According to r2SCAN+U, NaVAsO7C (P21, no. 4) has an absolute value of eQV_zz/h at the arsenic nucleus of 50.4 MHz and a max. NQR freq. (As) of 25.2 MHz. At the r2SCAN+rVV10 level, SnBeK2Se4 (I-4, no. 82) shows an electric field gradient (EFG) Vzz at beryllium nuclei of 0.31 ×10²¹ V/m², an EFG asymmetry parameter η at the Be site of 0.00, an absolute value of eQV_zz/h at the beryllium nucleus of 0.395 MHz, a max. NQR freq. (Be) of 0.198 MHz, an electric field gradient (EFG) Vzz at tin nuclei of 6.04 ×10²¹ V/m² and an EFG asymmetry parameter η at the Sn site of 0.00. At the r2SCAN+rVV10 level, InSiS3 (C2/m, no. 12) (at a temperature of 600 K) shows a heat-carrier mean free path (median) of 3.2 nm, a median group speed of heat-conducting phonon modes of 2.4 km s⁻¹ and a thermal-conductivity-weighted median phonon lifetime of 1.5 ps. According to r2SCAN+rVV10 shifted to the HSE06 gap, C26H10N4S4 (P-1) has a n(0) of 2.50, an optical dielectric constant of 6.25, an optical birefringence (λ → ∞) of 0.959, an optical anisotropy Δn (589 nm) of 1.379, a threshold energy for direct absorption of 1 per micrometer of 0.96 eV and a theoretical energy difference ΔE (absorption onset minus band gap) of 0.03 eV. According to r²SCAN, a crystalline Mg3Zr gate electrode on amorphous Al2O3, with 7 O/nm² at the interface (remark: a learned potential made the glass) has a metal work function after separation from the dielectric of 3.465 eV and a work of separation with slabs frozen at the interface geometry of 2.925 J/m^2. According to r²SCAN, AlPd6Fe2 (Fmmm, no. 69) has a shear modulus G of 42.7 GPa, a Young's modulus E of 118 GPa, a Poisson's coefficient ν of 0.38, a density of 10 g/cm3, a bulk modulus (K) of 171 GPa and a universal elastic anisotropy (AU) of 5.1. At the r2SCAN+rVV10 level, antifluorite Be2C shows a modulus of elasticity in shear (isotropic) of 244 GPa, a polycrystalline Young's modulus E of 526 GPa, a ν (polycrystalline) of 0.0779, a C11 of 607 GPa, a C12 of 8.3 GPa and a C13 of 8.3 GPa. When Be2C (Fm-3m) is measured, the Young's modulus is 343 GPa (cubic, 293 K) and the Poisson's ratio is 0.1. According to PET-MAD-S 1.6 (machine-learned potential), Hg2Cd2S3Se (Pmm2, no. 25) has a shear modulus (VRH average) of 13.25 GPa, a VRH Young's modulus of 36.75 GPa, a ν (Hill average) of 0.387, a polycrystalline longitudinal sound velocity of 3.390 km s⁻¹, a polycrystalline shear wave velocity of 1.456 km s⁻¹ and a ΘD (elastic) of 164.1 K. According to HSE, AlLuO3 (Imma, no. 74) has a volume of 10.0 Å^3/atom. According to r²SCAN, the (100) surface of CoNiSi (Pnma) (ending in Co over Ni) has a mean in-plane tensile surface stress of 0.2 N/m. According to r²SCAN, Cu2Na3KP2 (Pm, no. 6) has a theoretical VBM–CBM gap of 0.87 eV. At the r2SCAN+rVV10 with HSE06 band edges level, a Hf5Ge3(10-10) contact to WO3(001) (remark: this method failed a lab check: a barrier's change between two metals on one substrate) shows an electron injection barrier of -0.930 eV and a hole injection barrier of 2.59 eV.